Calculated properties

hybrid DFT (HSE06) gives a chemically disordered alloy of Mo₀.₆₂₉W₀.₃₇₁Se₂ (#160) a gaps to the conduction edge at other points (near k = (0.33, 0.33, 0.25)) of 1.56 eV.